We ran HSE on the point defect N_O in monoclinic Lu₂O₂(O₂) (space group C2/m, monoclinic) (site 4i at 0.4 0 0.55) and found that its trap level Et − Ev (+1/0) is 2.01 eV, its trap depth Ec − Et (+1/0) is 3.92 eV, its trap level Et − Ev (0/−1) is 2.75 eV and its trap depth Ec − Et (0/−1) is 3.18 eV. When orthorhombic CsPdCl₃ (space group Ibam, orthorhombic) is calculated with r2SCAN + spin-orbit coupling (remark: The undoped crystal's own electrons and holes change the coefficient by 10 μV/K or more up to 10¹⁸ per cm³ at 900 K, and the second set's often at heavier doping and lower temperature too. Those values hang on the gap, and on giving electrons and holes the same relaxation time. r2SCAN usually makes a gap too narrow. HSE06 gives these bands a gap of 3.05 eV; The holes are so heavy that they may hop rather than move in bands, which the calculation assumes), the intrinsic S at 900 K is -706 μV/K. We ran r2SCAN+rVV10 on triclinic C₄H₁₃N₃NiO₆V₂ (space group P1̄, triclinic) and found that its calculated VBM–CBM gap is 1.59 eV. We ran r²SCAN on tetragonal Ba₂In₂O₅ (space group I4̄2m, tetragonal) (remark: signs depend on the cell's orientation) and found that its electronic contribution to the Pockels coefficient r63 is -2.05 pm/V and its electronic contribution to the Pockels coefficient r41 is -2.11 pm/V. We ran r²SCAN on hexagonal Tc₃Pd(213̄0) (space group P6₃/mmc, hexagonal) and found that its work function Φ is 4.50 eV. When positive charge carriers (holes) in tetragonal K₂Li(NH₂)₃ (space group P4₂/m, tetragonal) is calculated with HSE06 + spin-orbit coupling (remark: The holes are so heavy that they may hop rather than move in bands, which the calculation assumes), the Seebeck coefficient at 900 K and a carrier concentration of 1e+18 cm⁻³ is 851 μV/K, the Seebeck coefficient at 900 K and a carrier concentration of 1e+19 cm⁻³ is 653 μV/K, the Seebeck coefficient at 900 K and a carrier concentration of 1e+20 cm⁻³ is 454 μV/K and the Seebeck coefficient at 900 K and a carrier concentration of 1e+21 cm⁻³ is 255 μV/K. We ran r²SCAN on Sn_Si at the TiSi(111)/Si(001) interface (1.12×10¹⁴ per cm²) (remark: an idealized interface; this method failed its lab check) and found that its segregation energy relative to bulk silicon is -0.54 eV, its interfacial segregation energy relative to bulk TiSi is -1.79 eV, its partitioning energy (bulk TiSi minus bulk Si) is 1.25 eV and its ΔSBH for electrons (doped − undoped) is -0.01 eV. We ran r²SCAN on monoclinic HfTa₅C₆ (space group C2/m, monoclinic) and found that its lightness (L*) is 76, its a* coordinate in CIELAB color space is 7, its CIELAB b* is 28 and its metric chroma C*ab is 29. We ran vdW-DF2 on monoclinic Mg₅NbO₆ (space group C2/m, monoclinic) (remark: doubtful: a missing or small moment may come from starting with too little spin, or none) and found that its formation energy from the elements is -2.68 eV atom⁻¹. When La2SeS (space group Pmmn) is calculated with r2SCAN+rVV10, the lightness (L*) is 59, the a* coordinate in CIELAB color space is 25, the CIELAB b* is 10 and the metric chroma C*ab is 27. We ran r2SCAN with HSE06 band edges on the point defect Fᵢ in α-YSF (space group P4/nmm, tetragonal) (in the growth that favours it most) and found that its defect formation energy of the +1 charge state for EF at the valence band edge is 1.49 eV, its defect formation energy of the 0 charge state for EF at the valence band edge is 3.58 eV and its defect formation energy of the -1 charge state for EF at the valence band edge is 5.18 eV. We ran vdW-DF-cx on paraelectric SbSI and found that its elastic constant C11 is 36.6 GPa and its elastic constant C13 is 9.0 GPa. When chalcopyrite AgGaS2 (space group I-42d) is calculated with r²SCAN, the mh* (harmonic average over directions) is 0.531 m0. When δ-Cu₇In₃ is calculated with r²SCAN, the shear modulus μ is 49.1 GPa, the Young's modulus E is 129 GPa, the lateral contraction ratio ν is 0.32, the density is 9.10 g cm⁻³, the K is 118 GPa and the A^U is 0.21. When monoclinic La₂Ce₃YN₆ (space group C2/m, monoclinic) is calculated with r²SCAN, the dNN(Ce–N) is 2.47 Å, the dNN(Y–N) is 2.51 Å and the dNN(La–N) is 2.63 Å. When tetragonal SrEuAg₂S₂F₂ (space group P4mm, tetragonal) is calculated with r²SCAN, the DOS at EF is 0.28 per eV per atom. When the HfO₂–crystalline Nb₃Cd interface, with 2 O/nm² at the interface is calculated with r²SCAN (remark: a learned potential made the glass), the vacuum WF of the gate electrode with the dielectric removed is 4.029 eV and the unrelaxed work of adhesion is 2.557 J/m^2. When c-BN (110) grown on 1L-ZrS₂ is calculated with r2SCAN+rVV10 (remark: an idealized interface; this method failed its lab check), the relaxed-ion interfacial 1/C is 9.8 m²/F and the ΔEOT (relaxed ions) is 3.4 Å. When MgSnN2 (space group I-42d) is calculated with HSE, the V/N is 13.8 A^3/atom. When tetragonal BaAu₃Ga (space group I4mm, tetragonal) is calculated with MACE-MPA-0 (machine-learned potential), the V/N is 24.4 A^3/atom. We ran r²SCAN on GaCmO3 (space group Pnma) and found that its magnitude of the Cm spin magnetic moment with spin-orbit coupling is 6.22 μB. We ran r²SCAN on tetragonal NpAsSe (space group P4/nmm, tetragonal) and found that its electronic density of states near the Fermi level (within about 0.4 eV) is 0.674 states/eV per atom, its near-EF spin polarization is 76.02 % and its largest local magnetic moment (spin contribution) is 3.603 μB. When Ti3RhC (space group Cmcm) is calculated with r²SCAN, the compression modulus is 186 GPa. When monoclinic LaTaO₄ (space group P2₁/c, monoclinic) is calculated with r²SCAN, the O 2p PDOS per atom integrated over occupied states is 4.8 and the occupied O 2p band centre relative to the VBM is -1.99 eV. When tetragonal Mg₇CuO₈ (space group P4/mmm, tetragonal) is calculated with r²SCAN, the formation energy from the elements is -2.67 eV atom⁻¹. We ran r²SCAN on Cs2KIrO6 (space group Fm-3m) and found that its electron band mass is 1.40 m0. We ran r2SCAN with HSE06 band edges on Mg on Ru's site in LiMg2RuH7 (space group P63/mmc) and found that its trap level Et − Ev (+2/0) is 2.75 eV and its trap depth Ec − Et (+2/0) is 1.80 eV. When cubic LaCu₃Ni₄O₁₂ (space group Im3̄, cubic) is calculated with r2SCAN+U (remark: metallic, and in good metals electrons carry most of the heat), the K/G is 2.13, the longitudinal sound velocity is 7.00 km/s, the shear-wave speed cs is 3.76 km/s, the Debye velocity is 4.20 km/s, the Debye temperature (ΘD) is 590 K and the theoretical minimum κL is 1.8 W m-1 K-1. When the point defect V_Te in tetragonal Be₂TeSe (space group I4̄2d, tetragonal) (in the growth that favours it most) is calculated with r2SCAN with HSE06 band edges, the defect formation energy of the +2 charge state for EF at the valence band edge is 0.48 eV, the defect formation energy of the +1 charge state for EF at the valence band edge is 1.95 eV, the defect formation energy of the 0 charge state for EF at the valence band edge is 3.63 eV, the defect formation energy of the -1 charge state for EF at the valence band edge is 6.31 eV, the defect formation energy of the -2 charge state for EF at the valence band edge is 8.49 eV and the defect formation energy of the -3 charge state for EF at the valence band edge is 11.86 eV. When rhombohedral ZnIn₂SnO₆ (space group R3, rhombohedral) (at 600 K) is calculated with r²SCAN, the Λ_median of heat-carrying phonons is 25 nm, the median group velocity of heat-carrying phonons is 2.9 km/s and the thermal-conductivity-weighted median phonon lifetime is 6.7 ps. When the point defect Hfᵢ in orthorhombic BaHfF₆ (space group Cmme, orthorhombic) is calculated with r2SCAN with HSE06 band edges (remark: further charges may be stable), the number of unpaired electrons in the +4 charge state is 0.00, the number of unpaired electrons in the +3 charge state is 1, the number of unpaired electrons in the +2 charge state is 0.00 and the number of unpaired electrons in the +1 charge state is 1. When tetragonal MgLaAuGe₂ (space group I4̄m2, tetragonal) is calculated with GGA-PBEsol (remark: without LO-TO splitting), the highest optical phonon frequency at Γ is 275 cm-1.